Calculated properties

1. Ca2Zn12Al5 (space group R-3m, #166): r2SCAN unscreened free-carrier plasma energy ħω_p 4.37 eV, lowest plasmon frequency 12.89 eV, plasmonic figure of merit −ε′/ε″ at 633 nm 0.50, αs (opaque sample) 27 %, visible light transmittance of a 10 nm film 9 %, hyperbolic bandwidth 0.00 eV
2. scheelite hafnium germanate, Ir_{Hf}, 1/10 substitution: TASK net spin magnetic moment per cell 0.996 μ_B, largest atomic spin magnetic moment 0.766 μ_B
3. RhPt2Cu (space group P4/mmm, #123): r2SCAN first-neighbor distance r(Pt–Cu) 2.65 Å, minimum Rh–Rh interatomic distance 2.74 Å
4. Ca3Mn2Si3O12 (space group I41/a): r2SCAN+U first-neighbor distance r(Si–O) 1.62 Å, first-neighbor distance r(Mn–O) 1.91 Å, first-neighbor distance r(Ca–O) 2.32 Å
5. CaHf3S6 (space group C2/m, #12): r2SCAN+rVV10 width of the transparency window above the lowest plasmon 0.98 eV, spectral bandwidth of optical hyperbolicity 0.97 eV, chroma in the L*a*b* color space 23, CIELAB L* 46, a* 1, colour coordinate b* -23
6. Sr2YSe3 (space group P-3m1): r2SCAN+rVV10 Re(ε) at 633 nm 1.1, ε2 at 633 nm 0.88
7. Ta5Ni4P4 (space group I4/m, #87): r2SCAN interband imaginary permittivity ε″ at 0.5 eV 54, interband imaginary permittivity ε″ at 0.75 eV 47, interband imaginary permittivity ε″ at 1 eV 40, interband imaginary permittivity ε″ at 1.25 eV 34, interband imaginary permittivity ε″ at 1.5 eV 28, interband imaginary permittivity ε″ at 2 eV 21
8. Ti2MnIr2AuGa2 (space group Pmm2, #25): r2SCAN rigidity modulus 61.6 GPa, Young's modulus of elasticity 164 GPa, Poisson coefficient 0.33, ρ 12.2 g/cm3, hydrostatic bulk modulus 152 GPa, Ranganathan–Ostoja-Starzewski anisotropy index 2.0
9. K2Li2SeS (space group P4mm, #99): r2SCAN number of 3p electrons per potassium atom in filled states 6.0, occupied K 3p band center relative to the valence band maximum -13.40 eV, number of 4p electrons per selenium atom in filled states 5.4, occupied Se 4p band center relative to the valence band maximum -0.93 eV, number of 3p electrons per sulfur atom in filled states 5.4, occupied S 3p band center relative to the valence band maximum -1.06 eV
10. cubic SrHg(110) on tetragonal NbP(001): r2SCAN+rVV10 shortest film–substrate distance 2.90 Å
11. BaCuAs (space group P63/mmc): r2SCAN rigidity modulus 38 GPa, Young's modulus of elasticity 93 GPa
12. TaGeSb (space group P4/nmm): r2SCAN elastic constant C11 226 GPa, elastic constant C12 91.0 GPa, elastic constant C13 77.4 GPa, elastic constant C33 297 GPa, elastic constant C44 87.2 GPa, elastic constant C66 114 GPa
13. Sr2Au4Sn3Sb (space group P-4m2, #115): r2SCAN number of 5s electrons per antimony atom in filled states 1.8, DOS-weighted average of E − EF over occupied Sb 5s states -9.44 eV, number of 5p electrons per antimony atom in filled states 3.7, DOS-weighted average of E − EF over occupied Sb 5p states -3.46 eV
14. Ti6AsN4 (space group Cmcm): r2SCAN calculated bandgap 0.00 eV
15. NaSnBrCl2 (space group P21/m, #11): r2SCAN+rVV10 shifted to the HSE06 gap RI at 589 nm (vibration direction 6° from a) 2.08, real part of the refractive index for E ∥ b at 589 nm 2.16, principal refractive index at 589 nm (axis nearly normal to the ab plane) 2.19
16. Fe3NiP4 (space group Pm, #6): r2SCAN density of electronic states at εF 0.26 per eV per atom